Cd2Zn4S3Se3 in P3m1 was studied in HSE06 hybrid DFT, where its unit-cell volume (Z = 1) equals 278.9 Å³. TaSbO5 in P4/nmm was studied in MACE-MPA-0 (machine-learned potential), where its cell volume V equals 203.6 Å³ and its number of atoms in the cell equals 14.